DFT results

compound, symmetry, functional, bulk modulus [GPa]
ScBiSe, "P4/nmm, #129", r²SCAN+rVV10, 55
InCuCo, "I4mm, #107", BEEF-vdW, 117